When Au5 La4 Pd2 (P2/m, monoclinic) is calculated with DFT-r2SCAN, the CIE L* is 72, the CIELAB red-green coordinate a* is 5, the b* (CIELAB color) is 2 and the chroma (C*_ab) is 6. When Cu1 Mg3 Sn1 (Pmma, orthorhombic) is calculated with DFT-r2SCAN, the CIE L* is 91, the CIELAB red-green coordinate a* is 0.00, the b* (CIELAB color) is 0.00 and the chroma (C*_ab) is 0.00.